We ran PET-OMat-S (machine-learned potential) on Ga4AlSb3As2 (R3m) and found that its volume is 27.6 Å³ per atom.
We ran r2SCAN on Cs3TaF8 (P63mc) and found that its enthalpy of formation is -3.38 eV/atom.
We ran r2SCAN on InMnCu2 (Fm-3m) and found that its λ at the reflectance dip is 530 nm and its dip reflectance is 27 %.
When CuAg2F6 (P21/c) is calculated with PBE0, the enthalpy of formation is -1.38 eV/atom.